PtIrGe₂ in No. 31 by r2SCAN -> resistivity times mean free path along worst axis 57.5 ×10⁻¹⁶ Ω m²
CrNb2Te6 in C2/m by r²SCAN+rVV10 -> resistivity times mean free path along worst axis 90.7 ×10⁻¹⁶ Ω m²
Pd₃NaH₂ in No. 65 by r2SCAN -> resistivity times mean free path along worst axis 25.0 ×10⁻¹⁶ Ω m²
Ga₂Nb₄N in No. 55 by r2SCAN -> resistivity times mean free path along worst axis 46.1 ×10⁻¹⁶ Ω m²
Ta₂Ti₄C₃As₃ in No. 15 by r2SCAN -> resistivity times mean free path along worst axis 32.0 ×10⁻¹⁶ Ω m²
AlGaZn₄Pt₂ in No. 187 by r2SCAN -> resistivity times mean free path along worst axis 24.9 ×10⁻¹⁶ Ω m²
Y₃As₂ in No. 62 by r²SCAN+rVV10 -> resistivity times mean free path along worst axis 92.6 ×10⁻¹⁶ Ω m²
Ga₃V₁₂Ge in No. 47 by r2SCAN -> resistivity times mean free path along worst axis 13.4 ×10⁻¹⁶ Ω m², spin polarisation of current -16 %